Computed values

formula; symmetry; theory; remark; result
NbVS3Te; P3m1; rVV10; -; volume of the unit cell (6 atoms) 125.6 Å³
Cu3AsP; P-3m1; r²SCAN+rVV10; -; volume of the unit cell (Z = 16) 1180 Å³
Ta4Nb4NiPd3; I4mm; HISS; -; volume of the unit cell (24 atoms) 395.0 Å³
MoTe5O18; P21; r²SCAN+rVV10; -; "volume of the unit cell (Z = 2) 573.1 Å³; volume per atom 11.94 Å³"
V3Au2; I4/mmm; SevenNet-l3i5 (machine-learned potential); doubtful: it relaxed to a cell whose proportions differ from the given one's by over 8%; "volume of the unit cell 153.0 Å³; number of atoms in the cell 10"
TaNiPtZn; F222; DFT-HSE06; -; "volume of the unit cell 229.2 Å³; number of formula units Z 4; volume per atom 14.33 Å³"
Hg7InS6Cl5; P-1; LAK; -; "volume of the unit cell 1038 Å³; number of atoms in the cell 38"
Tl2CuCl2F2; Cmce; r²SCAN+rVV10; -; volume of the unit cell (Z = 4) 591.4 Å³
Dy2V2O7; Fd-3m; r²SCAN+U; -; volume of the unit cell (88 atoms) 997.9 Å³
Mg3ZnS4; Pmn21; r²SCAN+rVV10; -; volume of the unit cell (16 atoms) 346.4 Å³
GaAl4P5; R3m; MACE-MPA-0 (machine-learned potential); -; "volume of the unit cell (hexagonal axes) 622.1 Å³; number of formula units Z 3; volume per atom 20.74 Å³"
Nb6InSn; Pm-3; DFT-r2SCAN; -; "volume of the unit cell 149.4 Å³; number of formula units Z 1"
cubic LaFeO3; Pm-3m; PBEsol+U; -; "volume of the unit cell 60.02 Å³; number of atoms in the cell 5; volume per atom 12.00 Å³"
ordered NaI0.75Br0.25; Pm-3m; PET-OMAD-S (machine-learned potential); -; "volume of the unit cell 250.7 Å³; number of atoms in the cell 8; volume per atom 31.34 Å³"
Ga5Sb3PAs; P1; DFT-PBE; -; volume of the unit cell (10 atoms) 265.9 Å³
Co3AgPd2Sb6; R-3; PET-OMat-S (machine-learned potential); -; "volume of the unit cell (hexagonal axes, Z = 3) 696.9 Å³; volume per atom 19.36 Å³"
Ag2ZrCl6; R-3; rVV10; -; volume of the unit cell (hexagonal axes, 27 atoms) 668.5 Å³
Zn2GaAl; C2/m; DFT (LDA); -; "volume of the unit cell 119.3 Å³; number of formula units Z 2; volume per atom 14.91 Å³"
BaRhF6; Fm-3m; DFT-r2SCAN; -; volume of the unit cell (Z = 4) 724.2 Å³
Ti2MnRh2NiGa2; P-4m2; DFT-r2SCAN; -; "volume of the unit cell 105.9 Å³; number of formula units Z 1"
NaRh2NbO6; P212121; DFT-r2SCAN; -; "volume of the unit cell 904.0 Å³; number of atoms in the cell 80"
SnGe3Si2N8; C2; PET-MAD-S 1.6 (machine-learned potential); -; volume of the unit cell (28 atoms) 314.4 Å³
TiPtPd2Si4; Pm; DFT-PBEsol; -; volume of the unit cell (8 atoms) 117.1 Å³
Zn2Ge2Sb3P; C2; DFT-HSE06; -; "volume of the unit cell 419.4 Å³; number of formula units Z 2"
WCoNi2Ge2; P4mm; HISS; -; "volume of the unit cell 78.66 Å³; number of atoms in the cell 6; volume per atom 13.11 Å³"
CoNi3Cu2; P2/m; DFT-HSE06; doubtful; volume of the unit cell (6 atoms) 71.29 Å³
Ba3H2Cl4; P21/m; r²SCAN+rVV10; -; "volume of the unit cell (Z = 2) 483.8 Å³; volume per atom 26.88 Å³"
Mg3AuIn2; P4/mmm; DFT-r2SCAN; -; "volume of the unit cell 125.6 Å³; number of atoms in the cell 6"
BeZnCd4S6; Cm; DFT-PBEsol; -; "volume of the unit cell 517.4 Å³; number of formula units Z 2"
NaAsF6 (sodium hexafluoroarsenate(V)); R-3; PET-MAD-S 1.6 (machine-learned potential); -; "volume of the unit cell (hexagonal axes, 24 atoms) 290.5 Å³; volume per atom 12.10 Å³"
Sr2LaNbO6; C2/m; r²SCAN+D3(BJ); -; "volume of the unit cell 300.8 Å³; number of formula units Z 2"
ScTiPd2; P4/mmm; PET-OMat-S (machine-learned potential); -; "volume of the unit cell 68.87 Å³; number of formula units Z 1"